Computed values

We ran B3PW91 on Hg2SSe [P-4m2] and found that its cell volume is 112.5 Å³, its number of formula units Z is 1 and its volume per atom is 28.13 Å³.